Simulation summary

Within PBEsol, La4Se3S5 (P1) is found to have a volume of the unit cell of 278.3 Å³ and a number of formula units Z of 1.